{"compound": "SrCaIn4O8", "space_group": "F-43m", "method": "r2SCAN+D3(BJ)-ATM", "volume of the conventional unit cell (56 atoms) [Å³]": 819.4, "volume per atom [Å³]": 14.63}